Formula, Symmetry, Case, Method, Remark, Result
amorphous silicon boron calcium oxynitride (Si0.62B0.27Ca0.11O1.298N0.305), -, -, r2SCAN+rVV10, a learned potential made the glass, average Z*(B) 2.07 e; average Z*(Ca) 2.34 e; average Z*(N) -1.96 e; average Z*(O) -1.69 e; average Z*(Si) 3.19 e
TaMo2S6, Cm, "sheet, 1 layer", r2SCAN+D3(BJ)-ATM, -, cleavage energy Ecl 0.4 J/m^2
rhombohedral PbSb2Te4, R-3m, p-type carriers, r2SCAN+SOC, "The undoped crystal's own electrons and holes change the coefficient by 10 μV/K or more up to 10¹⁸ per cm³ at 300 K, up to 10¹⁹ at 600 K and up to 10²⁰ at 900 K, and the second set's often at heavier doping and lower temperature too. Those values hang on the gap, and on giving electrons and holes the same relaxation time. r2SCAN usually makes a gap too narrow. HSE06 gives these bands a gap of 0.12 eV", S at carrier concentration 1e+18 cm⁻³ and T = 300 K 149 μV/K; S at carrier concentration 1e+19 cm⁻³ and T = 300 K 166 μV/K; S at carrier concentration 1e+20 cm⁻³ and T = 300 K 113 μV/K; S at carrier concentration 1e+21 cm⁻³ and T = 300 K 32 μV/K
tetragonal Ba2Pt4CuZn3, P-4m2, -, r²SCAN, -, width of the hyperbolic frequency range 0.00 eV; average imaginary part of the interband relative permittivity (800–2500 nm) 38